Simulation summary

r2SCAN+U run on Sr3V(BO3)3 (R-3) finished: E_VBM − E_VBM(opposite spin) = 1.56 eV, onset of opposite-spin states above the bottom of the conduction band = 1.23 eV
PBEsol run on V2NbGa2 (P4/mbm), ε_[110] = -1.6%, uniaxial finished: theoretical energy gap = 0.0 eV
r2SCAN run on NaCu3Pt4O12 (Im-3) finished: ρ = 9.49 g/cm^3, atomization energy per atom = 4.21 eV/atom, Fermi-level density of states = 0.252 per eV per atom
r2SCAN run on Rb2NpTa3O12 (R-3m) finished: formation energy from the elements = -2.9 eV/atom
r2SCAN run on Ca4SiN4 (P21/c) finished: elastic constant C11 = 177 GPa, elastic constant C12 = 64.3 GPa, elastic constant C13 = 67.8 GPa, elastic constant C22 = 186 GPa, elastic constant C23 = 29.8 GPa, elastic constant C33 = 157 GPa
r2SCAN run on SrAu4ZnAl2 (R-3m) finished: N(EF) = 0.32 per eV per atom
PBEsol+D3(BJ) run on AgBiF4 (P4/mmm) (remark: doubtful) finished: harmonic mean of the directional hole effective masses = 4.211 m0
AM05 run on Pt2Ni2CuRu3 (I4mm) (remark: doubtful: it includes the strain energy of another functional's geometry) finished: formation energy from the elements = 0.1 eV/atom